At the r2SCAN+rVV10 level, monoclinic Cs7 Li1 Pb8 (C2/c) shows a total magnetic moment of 0.00 μB/formula unit.
According to r2SCAN-L, K2RuI6 (Fm-3m) (remark: another spin order may be lower) has a total magnetic moment of 1.99 μB/formula unit.
At the r2SCAN meta-GGA level, tetragonal Al2 Co1 Rh1 (P4/mmm) shows a total magnetic moment of 0.36 μB/formula unit.
According to mBEEF, trigonal Ba1 Ir1 O6 Sn1 (P312) (remark: not the ground state) has a total magnetic moment of 2.98 μB/formula unit.
According to r2SCAN meta-GGA, tetragonal In4 Ni15 V1 (P4/mmm) has a total magnetic moment of 2.66 μB/formula unit.
According to r2SCAN meta-GGA, Fe3Co4Ge (P4/mmm) has a total magnetic moment of 15.78 μB/formula unit.
At the r2SCAN meta-GGA level, tetragonal Mn1 Pt7 (I4/mmm) (remark: another spin order may be lower) shows a total magnetic moment of 5.37 μB/formula unit.
At the r2SCAN meta-GGA level, cubic Co1 Fe1 Ge1 V1 (F4̄3m) shows a total magnetic moment of 2.0 μB/formula unit.
According to DFT (PBEsol), tetragonal Ge3 Mo5 (I4/mcm) has a total magnetic moment of 0.00 μB/formula unit.
According to DFT (PBE), K5Mn2Tl11 (Amm2) (remark: another spin order may be lower) has a total magnetic moment of 7.61 μB/formula unit.
According to r2SCAN meta-GGA, FePd2 (P-3m1) has a total magnetic moment of 3.8 μB/formula unit.
According to r2SCAN+U+rVV10, γ-FeO(OH) (Cmc21) has a total magnetic moment of 0.00 μB/formula unit.
According to r2SCAN meta-GGA, orthorhombic Co5 Ni3 Pt2 (Amm2) (remark: another spin order may be lower) has a total magnetic moment of 12.69 μB/formula unit.
At the r2SCAN meta-GGA level, tetragonal Ce5 Tl3 (I4/mcm) shows a total magnetic moment of 6.67 μB/formula unit.
According to r2SCAN+D4, GdSI (Pmmn) has a total magnetic moment of 0.00 μB/formula unit.
According to r2SCAN+rVV10, monoclinic F3 K1 O1 V1 (Cm) has a total magnetic moment of 0.00 μB/formula unit.
At the r2SCAN meta-GGA level, monoclinic Cr1 Cu3 O16 P4 (Pm) shows a total magnetic moment of 3.00 μB/formula unit.
At the r2SCAN meta-GGA level, Hf2MnFeIr2Al2 (P-4m2) shows a total magnetic moment of 2.18 μB/formula unit.
At the r2SCAN meta-GGA level, tetragonal Hf2 Na2 O1 Sb2 (I4/mmm) shows a total magnetic moment of 0.00 μB/formula unit.
At the r2SCAN+U level, monoclinic Mn3 O8 P2 (P2₁/c) (remark: the magnetic order is undecided) shows a total magnetic moment of 5.00 μB/formula unit.
At the r2SCAN meta-GGA level, hexagonal K5 N3 Si1 (P6̄2m) shows a total magnetic moment of 0.00 μB/formula unit.
At the r2SCAN meta-GGA level, hexagonal S2 Sc3 Se1 (P6₃/mmc) shows a total magnetic moment of 0.00 μB/formula unit.
At the r2SCAN meta-GGA level, Lu2NiSn6 (Cmmm) shows a total magnetic moment of 0.00 μB/formula unit.
According to r2SCAN meta-GGA, Ni2CuB (C2/m) has a total magnetic moment of 0.00 μB/formula unit.